cubic CrPoI (F-43m, cubic) | r2SCAN+rVV10 | magnetic moment: 0.00 Bohr magnetons per atom
trigonal LaSrTlCl6 (P-31c, trigonal) | r2SCAN+rVV10 | V_zz(La): 4.17 ×10²¹ V/m² | quadrupole asymmetry parameter for lanthanum: 0.00 | magnitude of C_Q(La): 20.8 MHz | highest-frequency La NQR line: 4.45 MHz | V_zz(Cl): -2.87 ×10²¹ V/m² | quadrupole asymmetry parameter for chlorine: 0.45
monoclinic V2Ba2Te2O11 (P21/m, monoclinic), using the r²SCAN-relaxed structure | DD-r2SCANH with spin-orbit coupling | theoretical bandgap: 5.68 eV
KCrV2O7 (P2/c) | r2SCAN+U | magnetic moment: 0.27 Bohr magnetons per atom
trigonal In3GaAs4 (P-3m1, trigonal), [1-100], [0001] shear strain component = +1.5% | DFT (PBEsol) (remark: doubtful) | near-Fermi-level density of states (DOS, window half-width ≈ 0.2 eV): 0.414 states/eV per atom
triclinic CrCoKF6 (P-1, triclinic) | hybrid DFT (HSE06) | size of the largest magnetic moment inside any cobalt atomic sphere: 2.64 μ_B | size of the largest magnetic moment inside any chromium atomic sphere: 2.42 μ_B
trigonal AlGa3As4 (P3m1, trigonal) | hybrid DFT (HSE06) | theoretical bandgap: 1.41 eV; vs observed: Ga0.75Al0.25As (alloy, F-43m): band gap = 1.81 eV (film, 300 K, direct, reflectivity)
monoclinic Ta2O5 (tantalum pentoxide) (Cm, monoclinic) | DFT (r2SCAN) | frequency of the highest polar LO mode: 954 1/cm
triclinic GaSe2 (P-1, triclinic) | r2SCAN+rVV10 | elastic constant C24: 13.4 GPa | elastic constant C25: 5.3 GPa | elastic constant C26: 8.2 GPa | elastic constant C34: 15.7 GPa | elastic constant C35: 15.6 GPa | elastic constant C36: 2.0 GPa
LaMgIr4 (F-43m) | DFT (r2SCAN) | bare conduction-electron plasma energy E_p: 3.20 eV | lowest plasmon energy: 13.19 eV | localized surface plasmon resonance quality factor −ε_1/ε_2 at 633 nm: 0.35 | solar energy absorption of an opaque layer: 33 % | luminous transmittance T_lum for a 10 nm thin film: 16 % | average interband dielectric loss factor ε″ over the 800–2500 nm band: 63
LaMgSi (I4/mmm) | DFT (r2SCAN) | bare conduction-electron plasma energy E_p: 2.00 eV | smallest principal Drude plasma energy ħω_p: 1.77 eV | lowest plasmon energy: 13.10 eV | solar energy absorption of an opaque layer: 52 % | luminous transmittance T_lum for a 10 nm thin film: 26 % | width of the hyperbolic region: 0.00 eV
monoclinic AlMgF5 (C2/c, monoclinic) | r2SCAN shifted to the HSE06 gap | long-wavelength limit of the optical refractive index n_∞: 1.37 | electronic dielectric constant: 1.87 | optical constant n at 589 nm: 1.37 | birefringence in the long-wavelength limit: 0.010 | birefringence at 589 nm: 0.011 | V-number: 140